PET-OMat-S (machine-learned potential) run on In3Ga4N6As (space group Cm) finished: unit cell volume (Z = 2) = 418.3 Å³
DFT (r2SCAN) run on orthorhombic W2B3 (tungsten boride) (space group Cmcm) finished: unit cell volume (Z = 4) = 187.6 Å³
MS-PBEl run on rhombohedral YSnN2 (yttrium tin nitride) (space group R-3m) finished: unit cell volume (hexagonal axes, Z = 3) = 176.9 Å³, volume per atom = 14.74 Å³
DFT (r2SCAN) run on trigonal lithium hexafluorostannate (space group P-31m) finished: conventional cell volume = 95.63 Å³, number of formula units Z = 1, volume per atom = 10.63 Å³